DFT results

## Tl<sub>2</sub>HfSe<sub>3</sub> (P2<sub>1</sub>/m, no. 11), at T = 300 K
r2SCAN+rVV10 results
median free path (heat carriers): 11 nm
median speed (heat carriers): 1.3 km/s
median lifetime (heat carriers): 9.3 ps

## FeGaRuO<sub>6</sub> (P-31c, no. 163), at T = 300 K
r2SCAN+U results
median free path (heat carriers): 31 nm
median speed (heat carriers): 3.6 km/s
median lifetime (heat carriers): 6.1 ps

## SiC (P63mc), at 300 K
DFT (r2SCAN) results
median free path (heat carriers): 510 nm
median speed (heat carriers): 6.8 km/s
median lifetime (heat carriers): 50 ps

## langasite-type Sr<sub>3</sub>Fe<sub>3</sub>SbSi<sub>2</sub>O<sub>14</sub>, at T = 300 K
r2SCAN+U results
median free path (heat carriers): 1.9 nm
median speed (heat carriers): 1.9 km/s
median lifetime (heat carriers): 1.1 ps

## MgTeO<sub>4</sub> (P2/c, no. 13), at T = 600 K
DFT (r2SCAN) results
median free path (heat carriers): 20 nm
median speed (heat carriers): 3.4 km/s
median lifetime (heat carriers): 5.5 ps

## HfFeIrGa (F-43m, no. 216), at T = 300 K
DFT (r2SCAN) results
median free path (heat carriers): 36 nm
median speed (heat carriers): 2.3 km/s
median lifetime (heat carriers): 14 ps

## Mg₂SmH₇ (P4₁2₁2), at 300 kelvin
DFT (r2SCAN) results
median free path (heat carriers): 9.7 nm
median speed (heat carriers): 2.5 km/s
median lifetime (heat carriers): 4.1 ps

## Ca<sub>2</sub>TaN<sub>3</sub> (Cmc2<sub>1</sub>, no. 36), at T = 600 K
DFT (r2SCAN) results
median free path (heat carriers): 39 nm
median speed (heat carriers): 3.3 km/s
median lifetime (heat carriers): 12 ps

## In<sub>2</sub>SnSiP<sub>4</sub> (Fmm2, no. 42), at T = 600 K
DFT (r2SCAN) results
median free path (heat carriers): 61 nm
median speed (heat carriers): 2.4 km/s
median lifetime (heat carriers): 23 ps

## Cd<sub>4</sub>Te<sub>3</sub>Se (R3m, no. 160), at T = 300 K
r2SCAN+rVV10 results
median free path (heat carriers): 90 nm
median speed (heat carriers): 1.6 km/s
median lifetime (heat carriers): 48 ps

## TbAgTe<sub>2</sub> (P-42<sub>1</sub>m, no. 113), at T = 300 K
r2SCAN+rVV10 results
median free path (heat carriers): 29 nm
median speed (heat carriers): 1.5 km/s
median lifetime (heat carriers): 16 ps

## ZrO2 (Pnma), at 600 K
DFT (r2SCAN) results
median free path (heat carriers): 23 nm
median speed (heat carriers): 3.8 km/s
median lifetime (heat carriers): 5.8 ps

## GeSi<sub>3</sub> (P-4m2, no. 115), at T = 600 K
DFT (r2SCAN) results
median free path (heat carriers): 440 nm
median speed (heat carriers): 3.9 km/s
median lifetime (heat carriers): 88 ps

## BiInTeO<sub>6</sub> (P-31c, no. 163), at T = 600 K
DFT (r2SCAN) results
median free path (heat carriers): 10 nm
median speed (heat carriers): 2.3 km/s
median lifetime (heat carriers): 4.5 ps

## WMoSe<sub>4</sub> (P-6m2, no. 187), at T = 600 K
r2SCAN+rVV10 results
median free path (heat carriers): 62 nm
median speed (heat carriers): 2.7 km/s
median lifetime (heat carriers): 19 ps

## MgIn<sub>2</sub>Te<sub>4</sub> (magnesium indium telluride) (I-4, no. 82), at T = 600 K
r2SCAN+rVV10 results
median free path (heat carriers): 30 nm
median speed (heat carriers): 1.5 km/s
median lifetime (heat carriers): 17 ps

## HgAs<sub>2</sub>O<sub>6</sub> (P-31m, no. 162), at T = 600 K
DFT (r2SCAN) results
median free path (heat carriers): 4.9 nm
median speed (heat carriers): 2.8 km/s
median lifetime (heat carriers): 1.3 ps

## ZnSc<sub>2</sub>O<sub>4</sub> spinel, at T = 600 K
DFT (r2SCAN) results
median free path (heat carriers): 38 nm
median speed (heat carriers): 3.9 km/s
median lifetime (heat carriers): 9.7 ps

## SrMgSi (Pnma), at 300 K
DFT (r2SCAN) results
median free path (heat carriers): 51 nm
median speed (heat carriers): 3.1 km/s
median lifetime (heat carriers): 14 ps

## MgS (magnesium sulphide) (R3m, no. 160), at T = 600 K
DFT (r2SCAN) results
median free path (heat carriers): 30 nm
median speed (heat carriers): 3.3 km/s
median lifetime (heat carriers): 7.3 ps

## TbFeO3 (Pnma), at 300 K
r2SCAN+U results
median free path (heat carriers): 52 nm
median speed (heat carriers): 2.9 km/s
median lifetime (heat carriers): 16 ps

## ZnMn2O4 (I41/amd), at 600 K
r2SCAN+U results
median free path (heat carriers): 50 nm
median speed (heat carriers): 3.3 km/s
median lifetime (heat carriers): 11 ps

## NiAu2GeO4 (P2/m), at 300 K
r2SCAN+U results
median free path (heat carriers): 66 nm
median speed (heat carriers): 2.8 km/s
median lifetime (heat carriers): 27 ps

## Ag<sub>4</sub>SnP<sub>10</sub> (R3m, no. 160), at T = 600 K
DFT (r2SCAN) results
median free path (heat carriers): 32 nm
median speed (heat carriers): 2.4 km/s
median lifetime (heat carriers): 8.7 ps

## Y<sub>3</sub>Sc<sub>2</sub>Al<sub>3</sub>O<sub>12</sub> garnet, at T = 300 K
DFT (r2SCAN) results
median free path (heat carriers): 89 nm
median speed (heat carriers): 4.2 km/s
median lifetime (heat carriers): 15 ps

## AlMoO(PO<sub>4</sub>)<sub>2</sub> (P4/ncc, no. 130), at T = 300 K
r2SCAN+U results
median free path (heat carriers): 3.7 nm
median speed (heat carriers): 2.4 km/s
median lifetime (heat carriers): 2.0 ps

## Cr<sub>2</sub>O(PO<sub>4</sub>) (C2/c, no. 15), at T = 600 K
r2SCAN+U results
median free path (heat carriers): 4.2 nm
median speed (heat carriers): 3.5 km/s
median lifetime (heat carriers): 1.3 ps

## Sr<sub>3</sub>MnTiO<sub>7</sub> (I4mm, no. 107), at T = 300 K
r2SCAN+U results
median free path (heat carriers): 17 nm
median speed (heat carriers): 3.8 km/s
median lifetime (heat carriers): 4.9 ps

## 8H-barium manganese trioxide, at T = 600 K
r2SCAN+U results
median free path (heat carriers): 8.0 nm
median speed (heat carriers): 2.6 km/s
median lifetime (heat carriers): 3.4 ps

## Rh<sub>2</sub>UO<sub>6</sub> (P4<sub>2</sub>/mnm, no. 136), at T = 600 K
DFT (r2SCAN) results
median free path (heat carriers): 33 nm
median speed (heat carriers): 2.8 km/s
median lifetime (heat carriers): 9.7 ps

## InRh5S8 (F-43m), at 300 K
DFT (r2SCAN) results
median free path (heat carriers): 25 nm
median speed (heat carriers): 2.4 km/s
median lifetime (heat carriers): 8.6 ps

## Sr<sub>2</sub>ZnO<sub>3</sub> (C2/c, no. 15), at T = 300 K
DFT (r2SCAN) results
median free path (heat carriers): 17 nm
median speed (heat carriers): 2.9 km/s
median lifetime (heat carriers): 5.4 ps